DFT results

When AgAlTeS [Cc] is calculated with r2SCAN+rVV10, the rms displacement at 298 K (Te, a) is 0.115 Å, the rms displacement at 298 K (Te, b) is 0.115 Å, the rms displacement at 298 K (Te, c) is 0.132 Å, the rms displacement at 298 K (S, a) is 0.118 Å, the rms displacement at 298 K (S, b) is 0.117 Å and the rms displacement at 298 K (S, c) is 0.106 Å.